Simulation summary

We ran r2SCAN on Al2Au3Zr [P6_3/mmc] and found that its imaginary part of the interband dielectric function at 0.5 eV is 51, its imaginary part of the interband dielectric function at 0.75 eV is 56, its imaginary part of the interband dielectric function at 1 eV is 49, its imaginary part of the interband dielectric function at 1.25 eV is 31, its imaginary part of the interband dielectric function at 1.5 eV is 26 and its imaginary part of the interband dielectric function at 2 eV is 18.

When CuRhNi2Sc4 [R-3m] is calculated with r2SCAN, the imaginary part of the interband dielectric function at 3 eV is 7.9 and the imaginary part of the interband dielectric function at 5 eV is 9.5.